First-principles data

## tetragonal Sc₂Mg₂IrIn₆ in P4/mmm
r2SCAN results
bulk modulus K: 74 GPa

## orthorhombic KLi₂BO₃ in Pnma, hole transport
HSE06 + spin-orbit coupling results
remark: The holes are so heavy that they may hop rather than move in bands, which the calculation assumes
absolute Seebeck coefficient S(T = 300 K) at doping level N = 1e+18 cm⁻³: 784 μV/K
absolute Seebeck coefficient S(T = 300 K) at doping level N = 1e+19 cm⁻³: 585 μV/K
absolute Seebeck coefficient S(T = 300 K) at doping level N = 1e+20 cm⁻³: 387 μV/K
absolute Seebeck coefficient S(T = 300 K) at doping level N = 1e+21 cm⁻³: 189 μV/K

## orthorhombic Cu₃O₂(AsO₄) in Cmc2₁
r2SCAN results
remark: without LO-TO splitting
highest phonon wavenumber at q = 0 (without LO–TO splitting): 870 cm^-1

## Se3S2 in Cc
r2SCAN+rVV10 results
VB1–VB2 splitting: 0.02 eV

## cubic ReO3 in Pm-3m, P substituting for O, 1 in 24
HSE06 results
electronic density of states near the Fermi level (within about 0.4 eV): 0.208 states/eV per atom

## La6Ge2NS in P21/c
r2SCAN+rVV10 results
Vzz at the Ge nucleus: -4.41 ×10²¹ V/m²
η of the EFG at Ge: 0.79
magnitude of e²qQ/h at the Ge site: 20.9 MHz
max. NQR freq. (Ge): 3.30 MHz
Vzz at the N nucleus: 0.72 ×10²¹ V/m²
η of the EFG at N: 0.98

## tetragonal Cu₂RhSn in P4/mmm
r2SCAN results
Cu 3d partial density of states at the Fermi level per eV per Cu atom: 0.18
Rh 4d partial density of states at the Fermi level per eV per Rh atom: 0.93
Sn 5s partial density of states at the Fermi level per eV per Sn atom: 0.045
Sn 5p partial density of states at the Fermi level per eV per Sn atom: 0.63

## orthorhombic Hf₄BN₂ in Cmcm
r2SCAN results
ρλ along the worst axis: 34.4 ×10⁻¹⁶ Ω m²

## cubic perovskite RbMnF₃
r2SCAN+U results
Vzz at the Rb nucleus: 0.00 ×10²¹ V/m²
Vzz at the Mn nucleus: 0.00 ×10²¹ V/m²
Vzz at the F nucleus: 6.41 ×10²¹ V/m²
η of the EFG at F: 0.00

## rhombohedral BaSb₂B₂O₇ in R32, hole transport
r2SCAN + spin-orbit coupling results
absolute Seebeck coefficient S(T = 900 K) at doping level N = 1e+18 cm⁻³: 666 μV/K
absolute Seebeck coefficient S(T = 900 K) at doping level N = 1e+19 cm⁻³: 468 μV/K
absolute Seebeck coefficient S(T = 900 K) at doping level N = 1e+20 cm⁻³: 273 μV/K
absolute Seebeck coefficient S(T = 900 K) at doping level N = 1e+21 cm⁻³: 98 μV/K

## LaNiZn4 in P-6m2
r2SCAN results
La 5d partial density of states at the Fermi level per eV per La atom: 1.05
La 4f partial density of states at the Fermi level per eV per La atom: 0.11
Ni 3d partial density of states at the Fermi level per eV per Ni atom: 0.71
Zn 3d partial density of states at the Fermi level per eV per Zn atom: 0.010

## cubic perovskite CsSrF₃, oxygen incorporated on the fluorine sublattice (OF), 1 in every 21 substituted
r2SCAN+D4 results
remark: doubtful: it includes the strain energy of another functional's geometry
substitutional energy: 4.12 eV